## Ga2Te5 (Cmc2_1, #36)
r2SCAN and r2SCAN+rVV10 results
remark: signs depend on the cell's orientation
electro-optical coefficient r33: 11.4 pm/V
electro-optical coefficient r13: 2.70 pm/V
electro-optical coefficient r51: 1.82 pm/V
electro-optical coefficient r42: 0.53 pm/V
electro-optical coefficient r23: 0.12 pm/V

## CsSmSiS4 (P2_12_12_1, #19)
r2SCAN and r2SCAN+rVV10 results
remark: signs depend on the cell's orientation
electro-optical coefficient r52: 0.67 pm/V
electro-optical coefficient r41: 0.30 pm/V
electro-optical coefficient r63: 0.27 pm/V

## Ag2ScAlTe4 (I-4, #82)
r2SCAN and r2SCAN+rVV10 results
remark: signs depend on the cell's orientation
electro-optical coefficient r41: -6.91 pm/V
electro-optical coefficient r63: -6.81 pm/V
electro-optical coefficient r13: 0.85 pm/V
electro-optical coefficient r51: 0.78 pm/V

## BaAlSi5O2N7 (P1)
r²SCAN results
remark: signs depend on the cell's orientation
electro-optical coefficient r51: 1.13 pm/V
electro-optical coefficient r62: 0.60 pm/V
electro-optical coefficient r21: 0.40 pm/V
electro-optical coefficient r41: 0.39 pm/V
electro-optical coefficient r53: 0.38 pm/V
electro-optical coefficient r23: 0.32 pm/V

## FeTa2S6 (Cm)
r2SCAN and r2SCAN+rVV10 results
remark: signs depend on the cell's orientation
electro-optical coefficient r42: -0.15 pm/V
electro-optical coefficient r51: 0.10 pm/V
electro-optical coefficient r23: -0.08 pm/V
electro-optical coefficient r13: 0.02 pm/V

## ZnSe (R3m, #160)
r²SCAN results
remark: signs depend on the cell's orientation
electro-optical coefficient r33: -2.73 pm/V
electro-optical coefficient r13: 1.27 pm/V
electro-optical coefficient r51: 1.23 pm/V
electro-optical coefficient r22: -0.40 pm/V

## BaSrMg2F8 (I-4, #82)
r²SCAN results
remark: signs depend on the cell's orientation
electro-optical coefficient r51: 0.37 pm/V
electro-optical coefficient r13: 0.21 pm/V
electro-optical coefficient r41: 0.05 pm/V
electro-optical coefficient r63: 0.04 pm/V

## Mg3TeSe2 (Cc, #9)
r2SCAN and r2SCAN+rVV10 results
remark: signs depend on the cell's orientation
electro-optical coefficient r23: -0.20 pm/V
electro-optical coefficient r13: -0.18 pm/V
electro-optical coefficient r53: 0.01 pm/V
electro-optical coefficient r31: 0.00 pm/V

## wurtz-stannite AgCd2GaSe4 (Pmn21)
r2SCAN and r2SCAN+rVV10 results
remark: signs depend on the cell's orientation
electro-optical coefficient r33: 4.03 pm/V
electro-optical coefficient r23: -1.97 pm/V
electro-optical coefficient r13: -1.89 pm/V
electro-optical coefficient r51: -1.84 pm/V
electro-optical coefficient r42: -1.75 pm/V

## SrAg2SnSeS3 (P1, #1)
r2SCAN and r2SCAN+rVV10 results
remark: signs depend on the cell's orientation
electro-optical coefficient r43: -3.07 pm/V
electro-optical coefficient r32: -1.96 pm/V
electro-optical coefficient r53: -1.94 pm/V
electro-optical coefficient r11: 1.70 pm/V
electro-optical coefficient r62: -1.68 pm/V
electro-optical coefficient r22: 1.60 pm/V

## CaSb2F12 (C2, #5)
r2SCAN and r2SCAN+rVV10 results
remark: signs depend on the cell's orientation
electro-optical coefficient r63: -0.04 pm/V
electro-optical coefficient r43: -0.01 pm/V

## stillwellite-type PrGeBO5 (P3_1, #144)
r²SCAN results
remark: signs depend on the cell's orientation
electro-optical coefficient r22: -0.41 pm/V
electro-optical coefficient r51: -0.37 pm/V
electro-optical coefficient r33: 0.32 pm/V
electro-optical coefficient r11: -0.27 pm/V
electro-optical coefficient r41: -0.25 pm/V
electro-optical coefficient r13: -0.15 pm/V

## BaAu2SnS4 (C222_1, #20)
r2SCAN and r2SCAN+rVV10 results
remark: signs depend on the cell's orientation
electro-optical coefficient r63: -2.29 pm/V
electro-optical coefficient r41: -2.25 pm/V
electro-optical coefficient r52: -0.22 pm/V

## HfZrGe2O8 (I-4m2, #119)
r²SCAN results
remark: signs depend on the cell's orientation
electro-optical coefficient r51: 0.21 pm/V
electro-optical coefficient r13: -0.20 pm/V

## TeSe3O (P1, #1)
r2SCAN and r2SCAN+rVV10 results
remark: signs depend on the cell's orientation
electro-optical coefficient r52: -2.23 pm/V
electro-optical coefficient r23: -2.19 pm/V
electro-optical coefficient r51: 1.72 pm/V
electro-optical coefficient r13: -1.42 pm/V
electro-optical coefficient r21: 1.33 pm/V
electro-optical coefficient r33: 1.11 pm/V

## γ-In2Se3 (P6_1, #169)
r2SCAN and r2SCAN+rVV10 results
remark: signs depend on the cell's orientation
electro-optical coefficient r33: 3.52 pm/V
electro-optical coefficient r13: -1.95 pm/V
electro-optical coefficient r51: -0.73 pm/V
electro-optical coefficient r41: 0.04 pm/V